Calculations on the (100) surface plane of Be$_{2}$SnSiP$_{4}$ (space group I$\bar{4}$, tetragonal) (5.2 Å film) with HISS yield a surface ionisation energy of 5.35 eV. Calculations on the (10$\bar{1}$0) surface plane of MgCN$_{2}$ (space group P6$_{3}$/mmc, hexagonal) (outermost layer CN$_{2}$, subsurface 2 Mg, from the bulk band edges) with r²SCAN yield a surface ionisation energy of 6.47 eV. Calculations on the (10$\bar{2}$) surface plane of monoclinic MnSb$_{2}$S$_{4}$ (outermost layer Sb, subsurface S, S, S and S, from the bulk band edges) with r2SCAN+rVV10 yield a surface ionisation energy of 4.55 eV. Calculations on the (0001) surface plane of barium nickel oxide (Ba$_{3}$NiO$_{4}$) (space group R$\bar{3}$, rhombohedral) with r2SCAN+U yield a surface ionisation energy of 3.42 eV. Calculations on the (001) surface plane of rubidium cadmium bromide (RbCdBr$_{3}$) (space group Pnma, orthorhombic) (outermost layer Br, subsurface Cd, from the bulk band edges) with r2SCAN+rVV10 yield a surface ionisation energy of 7.29 eV. Calculations on a nanosheet of tin oxide (SnO) (space group Pca2$_{1}$, orthorhombic) (2 layers) with EV93 yield a surface ionisation energy of 4.69 eV. When SnO (P4/nmm) is measured, the surface ionisation energy is 4.65 eV (film, p-type, measured in air, photoelectron spectroscopy in air). With r²SCAN, we obtain for the (010) surface plane of terbium indium sulfide (Tb$_{3}$InS$_{6}$) (space group Pnnm, orthorhombic) (outermost layer Tb, subsurface S and S, from the bulk band edges) (remark: 4f levels left out) a surface ionisation energy of 5.11 eV. Calculations on the (010) surface plane of CaP$_{4}$O$_{11}$ (space group P2$_{1}$/c, monoclinic) (outermost layer O, subsurface O, O, O, P and P, from the bulk band edges) with r²SCAN yield a surface ionisation energy of 9.11 eV. Calculations on a nanosheet of In$_{2}$S$_{2}$Se with DFT-LDA yield an ionisation energy of 6.67 eV. With r²SCAN, we obtain for the (110) surface plane of magnesium gallium vanadium oxide (MgGa$_{2}$V$_{3}$O$_{8}$) (space group C2/m, monoclinic) (outermost layer Ga, subsurface 4 O, from the bulk band edges) a surface ionisation energy of 4.65 eV. Calculations on the (100) surface plane of calcium tin fluoride (CaSnF$_{6}$) (space group Fm$\bar{3}$m, cubic) (outermost layer F, subsurface CaSnF$_{4}$, from the bulk band edges) with r²SCAN yield a surface ionisation energy of 10.50 eV. Calculations on the (100) surface of Sm2OS2 (space group P21/c) (ending in S over Sm, from the bulk band edges) with HSE (remark: 4f levels left out) yield a surface ionisation energy of 5.52 eV. With mBEEF, we obtain for a sheet of Hf3S2SeTe3 (space group R3) (4 layers) a surface ionisation energy of 5.03 eV. With r²SCAN, we obtain for the (100) surface plane of RuSbAs (space group Pmn2$_{1}$, orthorhombic) (outermost layer RuSbAs, subsurface RuSbAs, from the bulk band edges) a surface ionisation energy of 4.48 eV. Calculations on the (210) surface plane of cadmium zinc telluride (Cd$_{7}$ZnTe$_{8}$) (space group F$\bar{4}$3m, cubic) (outermost layer 2 Te (out of 3 Te), subsurface Cd$_{3}$Zn, from the bulk band edges) with r2SCAN+rVV10 yield a surface ionisation energy of 5.85 eV. Calculations on the (112) surface plane of RaCN$_{2}$ (space group I4/mcm, tetragonal) with r²SCAN yield a surface ionisation energy of 3.61 eV. With HSE, we obtain for the (112) surface plane of hafnium titanium oxide (Hf$_{3}$TiO$_{8}$) (space group I$\bar{4}$2m, tetragonal) (outermost layer O, subsurface O and 2 O, from the bulk band edges) a surface ionisation energy of 8.25 eV. Calculations on the (110) surface plane of tantalum rhodium antimonide (Ta$_{4}$Rh$_{5}$Sb$_{5}$) (space group I$\bar{4}$, tetragonal) (outermost layer Sb, subsurface Rh, from the bulk band edges) with r²SCAN yield a surface ionisation energy of 4.96 eV. Calculations on the (001) surface plane of perovskite SrIrO$_{3}$ (space group Pnma, orthorhombic) (11.0 Å film) with HSEsol+SOC (remark: doubtful: this k-mesh is coarse for a metal) yield a surface ionisation energy of 5.52 eV. Calculations on a nanosheet of zirconium titanium tin selenide (Zr$_{2}$TiSn$_{2}$Se$_{10}$) (space group C2/m, monoclinic) (2 layers) with r2SCAN+D3(BJ) yield a surface ionisation energy of 6.02 eV. Calculations on the (121) surface plane of magnesium vanadium oxide (Mg$_{3}$VO$_{4}$) (space group P2/c, monoclinic) (outermost layer Mg$_{3}$VO$_{4}$, subsurface Mg$_{3}$VO$_{4}$, from the bulk band edges) with r2SCAN+U yield a surface ionisation energy of 2.48 eV. With r²SCAN, we obtain for the (11$\bar{2}$0) surface plane of natrotantite (Na$_{2}$Ta$_{4}$O$_{11}$) (outermost layer 2 O (out of TaO$_{2}$), subsurface a half-occupied layer of O, 2 Ta, 2 O, Ta (out of TaO$_{2}$) and 2 O, from the bulk band edges) a surface ionisation energy of 7.68 eV. Calculations on the (101) surface plane of barium indium molybdenum oxide (Ba$_{2}$InMoO$_{6}$) (space group I4/mmm, tetragonal) (outermost layer a half-occupied layer of In, subsurface BaO$_{3}$, from the bulk band edges) with r2SCAN+U yield a surface ionisation energy of 3.86 eV. With HSE, we obtain for the (111) surface plane of barium bismuth oxide (BaBi$_{2}$O$_{6}$) (space group Fddd, orthorhombic) (outermost layer O, subsurface O, Ba and O, from the bulk band edges) a surface ionisation energy of 8.01 eV. With r2SCAN+U, we obtain for the (10$\bar{1}$1) surface plane of strontium nickel oxide (Sr$_{6}$Ni$_{5}$O$_{15}$) (space group R32, rhombohedral) (outermost layer SrO, subsurface Ni, from the bulk band edges) a surface ionisation energy of 4.38 eV. Calculations on the (210) surface plane of calcium hafnium oxide (Ca$_{6}$HfO$_{8}$) (space group Fm$\bar{3}$m, cubic) (outermost layer O, subsurface Ca$_{2}$HfO$_{2}$, from the bulk band edges) with r²SCAN yield a surface ionisation energy of 5.39 eV. Calculations on the (100) surface plane of silver sulfide (Ag$_{2}$S$_{3}$) (space group Fdd2, orthorhombic) (12.0 Å film) with HISS yield a surface ionisation energy of 6.44 eV. With HSE, we obtain for the (10$\bar{1}$1) surface plane of hexagonal La(OH)$_{3}$ (outermost layer a half-occupied layer of H, subsurface O, a half-occupied layer of H and O, from the bulk band edges) a surface ionisation energy of 6.14 eV. Calculations on the (010) surface plane of cesium palladium bromide (CsPdBr$_{3}$) (space group C2/m, monoclinic) (21.4 Å film) with mBEEF yield a surface ionisation energy of 6.67 eV. Calculations on the (11$\bar{2}$0) surface plane of magnesium aluminum oxide (MgAl$_{10}$O$_{16}$) (space group R3m, rhombohedral) (outermost layer a half-occupied layer of Al$_{4}$O$_{8}$, subsurface MgAl$_{6}$O$_{8}$, from the bulk band edges) with HSE yield a surface ionisation energy of 7.77 eV. With HSE, we obtain for the (011) surface plane of K$_{3}$GeO$_{3}$(NH$_{2}$) (space group P$\bar{1}$, triclinic) (outermost layer H, subsurface K, from the bulk band edges) a surface ionisation energy of 4.57 eV. With GGA-PBEsol, we obtain for the (010) surface plane of cadmium mercury sulfide (Cd$_{3}$HgS$_{4}$) (space group Pmn2$_{1}$, orthorhombic) (14.3 Å film) a surface ionisation energy of 5.86 eV.